Compound; Space group; Theory; Result
NaPb4Ta3O12; Im-3m, cubic; r2SCAN+rVV10; "volume of the unit cell (Z = 2) 537.3 Å³; volume per atom 13.43 Å³"
HfTaW2Si4; Pmmm, orthorhombic; r2SCAN; volume of the unit cell (Z = 1) 122.1 Å³
Cu2CTe3; Imm2; r2SCAN+rVV10; "volume of the unit cell 263.2 Å³; number of atoms in the cell 12"
MgCdSn2O6; R3; SevenNet-l3i5+D3(BJ) (machine-learned potential); "volume of the unit cell (hexagonal axes) 369.3 Å³; number of formula units Z 3"